## Y4ScSe4 [I4/m]
r2SCAN meta-GGA results
hull distance: 78 meV atom⁻¹
cohesive energy per atom: 5.11 eV per atom
N(EF): 0.57 per eV per atom
bare electronic specific heat coefficient γ: 12.15 mJ/(mol K²)
mass density: 5.34 g/cm³

## VMo2Cr3 [Cmmm, orthorhombic]
r2SCAN meta-GGA results
hull distance: 153 meV atom⁻¹
cohesive energy per atom: 4.31 eV per atom
N(EF): 0.39 per eV per atom
bare electronic specific heat coefficient γ: 5.52 mJ/(mol K²)
mass density: 8.26 g/cm³

## La4Sb2N2S [C2/m, monoclinic]
r2SCAN+rVV10 results
hull distance: 26 meV atom⁻¹
cohesive energy per atom: 5.59 eV per atom
N(EF): 0.11 per eV per atom
bare electronic specific heat coefficient γ: 2.25 mJ/(mol K²)
mass density: 5.84 g/cm³
formation energy with SOC: -1.682 eV per atom

## Y2Pd9Pt [P4/mmm, tetragonal]
r2SCAN meta-GGA results
hull distance: 38 meV atom⁻¹
cohesive energy per atom: 4.81 eV per atom
N(EF): 0.70 per eV per atom
bare electronic specific heat coefficient γ: 19.8 mJ/(mol K²)
mass density: 11.2 g/cm³
formation energy with SOC: -0.578 eV per atom